DFT results

Cu6GaSb (Pmm2), +6.75% shear strain between [001] and [100]
functional: AM05
calculated bandgap: 0.0 eV

crystalline Ru3Pt on amorphous Al2O3 with 7 O/nm² between them
functional: r2SCAN with HSE06 band edges
remark: a learned potential made the glass; doubtful
hole Schottky barrier: 2.117 eV

monoclinic PdS₃Sn (No. 12), hole carriers
functional: HSE06 with spin–orbit coupling
Seebeck coefficient S at T = 600 K and doping concentration 1e+18 cm⁻³: 593 μV K⁻¹
Seebeck coefficient S at T = 600 K and doping concentration 1e+19 cm⁻³: 395 μV K⁻¹
Seebeck coefficient S at T = 600 K and doping concentration 1e+20 cm⁻³: 202 μV K⁻¹
Seebeck coefficient S at T = 600 K and doping concentration 1e+21 cm⁻³: 64 μV K⁻¹

orthorhombic CaZrO3 (Pnma), (010) surface, ending in O over Zr, from the bulk band edges
functional: HSE
surface ionization potential (IP): 7.0 eV